r2SCAN with HSE06 band edges gives a H monovacancy in LiZn(CO₃)(OH) (Pmn2₁, #31) an E_CBM - E(+1/0) of 5.74 eV and an E_CBM - E(0/-1) of 3.62 eV.
r2SCAN with HSE06 band edges gives interstitial O in TiBi₁₂O₂₀ (I23, #197) (remark: further charges may be stable) an E_CBM - E(+2/0) of 2.55 eV, an E(0/-2) - E_VBM of 1.46 eV and an E_CBM - E(0/-2) of 2.07 eV.
r2SCAN with HSE06 band edges gives Mn at the Zr position in Zr₇Ba₂O₁₆ (R3̄, #148) (3a site at (0, 0, 0)) an E_CBM - E(+3/+2) of 4.86 eV, an E(+2/+1) - E_VBM of 0.77 eV, an E_CBM - E(+2/+1) of 4.65 eV, an E(+1/0) - E_VBM of 0.89 eV and an E_CBM - E(+1/0) of 4.54 eV.
HSE06 gives a Li interstitial defect in gallium mononitride an E_CBM - E(+1/0) of 0.03 eV.